A lead dopant on a tin site in La₈CuSn₂ in P-1, #2 (1 of 6 replaced) was studied in DFT-HSE06, where its electronic density of states near the Fermi level (within about 0.4 eV) equals 0.817 states/eV per atom.

Within SOGGA, Zr₂IrNi₃Si₄ in P-4m2, #115 is found to have an electronic density of states near the Fermi level (within about 0.4 eV) of 0.423 states/eV per atom.

NaLiFe₂P₂ in P4mm, #99 was studied in AM05, where its electronic density of states near the Fermi level (within about 0.4 eV) equals 0.546 states/eV per atom.

Mn substituting for Sn in fluorite-type PtSn2 in Fm-3m (1 in 16) was studied in DFT-r2SCAN, where its electronic density of states near the Fermi level (within about 0.4 eV) equals 0.298 states/eV per atom, its spin polarization P close to the Fermi level equals 2.39 %, its total spin moment per cell equals 4.565 μ_B and its maximum local spin moment equals 4.277 μ_B.

Within DFT-r2SCAN, PuOs₂ in P6₃/mmc, #194 (shear strain of +0.75% between the [1-100] and [11-20] directions) is found to have an electronic density of states near the Fermi level (within about 0.4 eV) of 1.273 states/eV per atom, a spin polarization P close to the Fermi level of 37.46 % and a maximum local spin moment of 4.571 μ_B.

Fe₂Ti₃O₈ in C2/m, #12 was studied in DFT-PBEsol, where its electronic density of states near the Fermi level (within about 0.4 eV) equals 0.497 states/eV per atom, its spin polarization P close to the Fermi level equals -95.25 % and its maximum local spin moment equals 3.306 μ_B.

Ti₅V₃C₄ in Cm, #8 was studied in HSE12s, where its electronic density of states near the Fermi level (within about 0.4 eV) equals 0.513 states/eV per atom.

HfZrTiN₃ in P-6m2, #187 was studied in rev-vdW-DF2, where its electronic density of states near the Fermi level (within about 0.4 eV) equals 0.290 states/eV per atom.

A bismuth dopant on a germanium site in Pt₂Ge in I4/mmm, #139 (1 of 8 replaced) was studied in DFT-HSE06, where its electronic density of states near the Fermi level (within about 0.4 eV) equals 0.218 states/eV per atom.

Within DFT (LDA), Ca₂Cu₆P₅ in I4/mmm, #139 ((001) biaxial strain, ε = -2.4%) is found to have an electronic density of states near the Fermi level (within about 0.4 eV) of 0.223 states/eV per atom.

Neutral interstitial indium in Sc₂InN in R-3m, #166 (28 atoms/cell) was studied in DFT-r2SCAN, where its electronic density of states near the Fermi level (within about 0.4 eV) equals 0.405 states/eV per atom.

LiZn₂GaAl in F222, #22 was studied in DFT (LDA), where its electronic density of states near the Fermi level (within about 0.4 eV) equals 0.337 states/eV per atom.

Pd2PTe3 in P-3m1 was studied in DFT-PBEsol, where its electronic density of states near the Fermi level (within about 0.4 eV) equals 0.414 states/eV per atom.

Within HSEsol, Bi substituting for Ti (site 2 of 2) in D024 TiPd3 in P63/mmc (1 in 12) is found to have an electronic density of states near the Fermi level (within about 0.4 eV) of 0.278 states/eV per atom.

A neutral missing tungsten atom (site 2 of 2) in Hf₂ZrW₃C₆ in C2/m, #12 (24 atoms/cell) was studied in DFT-r2SCAN, where its electronic density of states near the Fermi level (within about 0.4 eV) equals 0.233 states/eV per atom.

NaCa₃Ta₄N₈ in R-3m, #166 (uniaxial strain ∥ [11-20]: -1.5%) was studied in DFT-r2SCAN, where its electronic density of states near the Fermi level (within about 0.4 eV) equals 0.277 states/eV per atom, its energy difference ΔE with respect to the unstrained lattice equals 3.495 meV/atom and its tension-positive uniaxial stress equals -6.117 GPa.

Within DFT-PBEsol, Ag₅InSn in P4/mmm, #123 is found to have an electronic density of states near the Fermi level (within about 0.4 eV) of 0.365 states/eV per atom.

Within DFT-PBEsol, a tin dopant on a germanium site in Ba₄Zn₃Ge in Pmm2, #25 (1 of 4 replaced) is found to have an electronic density of states near the Fermi level (within about 0.4 eV) of 0.875 states/eV per atom.

Mg₇CuO₈ in P4/mmm, #123 was studied in DFT-r2SCAN, where its electronic density of states near the Fermi level (within about 0.4 eV) equals 0.073 states/eV per atom, its spin polarization P close to the Fermi level equals -75.94 %, its GH equals 121.4 GPa, its polycrystalline Young's modulus (Hill) equals 294.6 GPa, its C11 equals 294.9 GPa and its C12 equals 103.3 GPa.

Within HISS, a sulfur dopant on a tellurium site (site 1 of 2) in Y₈SbTe₄Se₃ in R-3m, #166 (1 of 8 replaced) is found to have an electronic density of states near the Fermi level (within about 0.4 eV) of 0.362 states/eV per atom.

Within r2SCAN+rVV10, Ru4Rh5 in I4/mmm is found to have an electronic density of states near the Fermi level (within about 0.4 eV) of 0.953 states/eV per atom.

Within DFT-r2SCAN, IrGa₂ in C2/m, #12 is found to have an electronic density of states near the Fermi level (within about 0.4 eV) of 0.242 states/eV per atom.

Within DFT-r2SCAN, neutral antisite scandium on the bismuth sublattice in Sc₃P₂Bi in P6₃/mmc, #194 (36 atoms/cell) is found to have an electronic density of states near the Fermi level (within about 0.4 eV) of 0.437 states/eV per atom.

Within DFT-HSE06, Co₇P₄ in P-6m2, #187 is found to have an electronic density of states near the Fermi level (within about 0.4 eV) of 0.203 states/eV per atom, a spin polarization P close to the Fermi level of 9.98 % and a maximum local spin moment of 1.517 μ_B.

A neutral missing selenium atom (site 2 of 4) in WVS₂Se₂ in P1, #1 (24 atoms/cell) was studied in DFT (LDA), where its electronic density of states near the Fermi level (within about 0.4 eV) equals 0.472 states/eV per atom.

Within DFT-HSE06, a zinc dopant on a magnesium site in Mg₂Rh₅CoB₂ in P4/mbm, #127 (1 of 8 replaced) is found to have an electronic density of states near the Fermi level (within about 0.4 eV) of 0.231 states/eV per atom, a spin polarization P close to the Fermi level of 9.07 %, a total spin moment per cell of 11.22 μ_B and a maximum local spin moment of 2.492 μ_B.

Neutral interstitial nitrogen in Cu₆Zn₅Ge in P2/m, #10 (24 atoms/cell) was studied in DFT-HSE06, where its electronic density of states near the Fermi level (within about 0.4 eV) equals 0.190 states/eV per atom.

Within SCAN, a neutral missing aluminum atom (site 4 of 5) in InAl₅N₅As in P3m1, #156 (36 atoms/cell) is found to have an electronic density of states near the Fermi level (within about 0.4 eV) of 0.070 states/eV per atom.

ZrIn₆ in Fm-3m, #225 was studied in TASK, where its electronic density of states near the Fermi level (within about 0.4 eV) equals 0.484 states/eV per atom.

MnFePtNi in Imm2, #44 was studied in DFT (LDA), where its electronic density of states near the Fermi level (within about 0.4 eV) equals 1.344 states/eV per atom and its maximum local spin moment equals 2.584 μ_B.

A cadmium dopant on an indium site (next to 4 S) in In₆Se₃S₅ in R3m, #160 (1 of 12 replaced) was studied in DFT-HSE06, where its electronic density of states near the Fermi level (within about 0.4 eV) equals 0.132 states/eV per atom.

NiCu₃ in P4/mmm, #123 was studied in DFT-r2SCAN, where its electronic density of states near the Fermi level (within about 0.4 eV) equals 0.702 states/eV per atom.